| Formula | Symmetry | System | Theory | Remark | Result | measured |
|---|---|---|---|---|---|---|
| C₁₂H₈O₂S | P2₁, no. 4 | - | r2SCAN+rVV10 shifted to the HSE06 gap | - | refractive index at 589 nm (at 29° from c) 1.72; refractive index at 589 nm (along b) 1.84; refractive index at 589 nm (at 30° from a) 2.01 | - |
| VMgLa₂O₆ | P2₁/c, no. 14 | - | r2SCAN+U | - | largest spin moment within a sphere 0.77 μB; best other order less best altermagnet -2.5 meV per magnetic atom | - |
| Cu₂AgTeO₆ | C2/c, no. 15 | - | r2SCAN+U | - | electrons per atom (filled shells, Te 5p) 1.3; band centre from the valence band top (filled shells, Te 5p) -6.04 eV; electrons per atom (filled shells, O 2p) 5.1; band centre from the valence band top (filled shells, O 2p) -3.40 eV | - |
| A15 SnNb₃ | Pm3̄n, no. 223 | - | optB88-vdW | - | isotropic shear modulus 27.9 GPa; isotropic Young's modulus 79.4 GPa; isotropic Poisson's ratio 0.420; elastic constant C11 219 GPa; elastic constant C12 140 GPa; elastic constant C13 140 GPa | Young's modulus = 130 GPa (A15, polycrystal, 300 K, reacted layer, about 1-2 at.% Cu, slightly Sn-poor, vibrating reed), C11 = 253.8 GPa (single crystal, 300 K, 24.5 at.% Sn, ultrasonic), C12 = 112.4 GPa (single crystal, 300 K, 24.5 at.% Sn, ultrasonic) |
| Bi₂BaSe₄ | Cmcm, no. 63 | - | HSE06+SOC | - | undoped conductivity over relaxation time (a, 300 K) 0.00090 ×10¹⁸ per Ω m s; undoped conductivity over relaxation time (a, 600 K) 0.14 ×10¹⁸ per Ω m s; undoped conductivity over relaxation time (a, 900 K) 1.0 ×10¹⁸ per Ω m s; undoped conductivity over relaxation time (b, 300 K) 0.00049 ×10¹⁸ per Ω m s; undoped conductivity over relaxation time (b, 600 K) 0.074 ×10¹⁸ per Ω m s; undoped conductivity over relaxation time (b, 900 K) 0.48 ×10¹⁸ per Ω m s | - |
| HfPt₂Si(112) surface | Cmcm, no. 63 | top layer PtSi, then PtHf | DFT (r2SCAN) | - | work function 4.68 eV | - |
| a-Hf₀.₅₂Al₀.₄₈O₀.₇₇₃N₀.₆₅₈ | - | - | r2SCAN+rVV10 | a learned potential made the glass | density 7.230 g/cm³; Young's modulus 177.006 GPa; mean coordination of the cations 5.104; mean bond length 2.017 Å; formation energy -2.541 eV/atom | - |
| hexagonal CdSe(101̄0)/cubic GaN(100) | - | - | r2SCAN+rVV10 | - | work of separation 1.69 J/m²; shortest distance across 2.16 Å; interface dipole 1.28 eV | - |
| ordered Mg₀.₅Hg₀.₅SnAs₂ | I4̄, no. 82 | - | r2SCAN+rVV10 | - | elastic constant (C11) 77.4 GPa; elastic constant (C12) 46.5 GPa; elastic constant (C13) 46.1 GPa; elastic constant (C33) 75.5 GPa; elastic constant (C44) 34.0 GPa; elastic constant (C66) 33.4 GPa | - |
| Zn2AlTaN4 | Pc | - | hybrid DFT (HSE06) | - | formation energy -0.82 eV/atom | - |
| ordered MgTe₀.₅Se₀.₅(113̄) surface | Cm, no. 8 | top layer Mg₂TeSe, then Mg₂TeSe, from the bulk band edges | r2SCAN+rVV10 | - | surface ionization energy 6.01 eV | - |
| CdBi₂Ba₃O₉ | P3̄m1, no. 164 | - | DFT (r2SCAN) | - | interband ε2 (0.5 eV) 1.0; interband ε2 (0.75 eV) 1.2; interband ε2 (1 eV) 1.7; interband ε2 (1.25 eV) 2.0; interband ε2 (1.5 eV) 1.9; interband ε2 (2 eV) 1.8 | - |
| double perovskite CeNaCs₂Cl₆ | - | - | r2SCAN+U | - | gap slope with pressure -2.6 meV/GPa; computed gap slope with log volume 0.05 eV; computed least direct gap slope with log volume 0.05 eV; log moment slope with log volume 0.01; hydrostatic bulk modulus 20.2 GPa | - |
| hexagonal Mg(0001)/Heusler Co₂MnSn(111) | - | - | r2SCAN+rVV10 | - | work of separation 2.92 J/m²; shortest distance across 2.45 Å; contact potential -0.216 eV | - |
| Ta₂CdO₆ | P4₂/mnm, no. 136 | - | DFT (r2SCAN) | - | shear modulus 79 GPa; Young's modulus 209 GPa | - |
| Pb₂PtCaO₆ | Cmmm, no. 65 | - | DFT (PBEsol) | - | shear modulus (Hill average) 47.89 GPa; Young's modulus (Hill average) 126.7 GPa; Poisson's ratio (Hill average) 0.323; longitudinal speed of sound in a polycrystal 4.572 km/s; transverse speed of sound in a polycrystal 2.339 km/s; elastic Debye temperature 322.6 K | - |
| TlHIF7 | P-1 | - | DFT (r2SCAN) | - | electron mass (at 17° from [1−10]) 2.1 m_e; electron mass (at 17° from [110]) 3.4 m_e; electron mass (at 18° from the normal to the ab plane) 7.2 m_e | - |
| SnNi₆Hf | P4/mmm, no. 123 | - | DFT (r2SCAN) | - | interband ε2 (3 eV) 13; interband ε2 (5 eV) 8.8 | - |
| Sc₂YSe | Cmcm, no. 63 | - | DFT (r2SCAN) | - | resistivity times mean free path along worst axis 83.5 ×10⁻¹⁶ Ω m²; spin polarisation of current 43 % | - |
| Nb₃SIBr₃Cl₃ | P3m1, no. 156 | - | r2SCAN+rVV10 | - | electron density of states mass 6.4 m_e; effective density of conduction states at 300 K 4.1e+20 per cm³; distance to the next conduction band 0.71 eV; hole mass 7.8 m_e; hole density of states mass 14 m_e; effective density of valence states at 300 K 1.3e+21 per cm³ | - |
| ZnFr₂F₅ | P4/mmm, no. 123 | -1% [110] uniaxial strain | optB88-vdW | - | computed band gap 0.00 eV | - |
| W₇Ta | R3̄m, no. 166 | neutral V(Ta), μ_Ta at the Ta-rich limit | DFT (r2SCAN) | - | unrelaxed formation energy 4.61 eV; change of net moment 0.0 μB | - |
| Rh3Bi | Pm-3m | - | DFT (r2SCAN) | - | volume 16.0 Å³/atom | - |
| Ni₂Nb₃ | P6₃/mmc, no. 194 | - | DFT (PBEsol) | - | bulk modulus 180 GPa | - |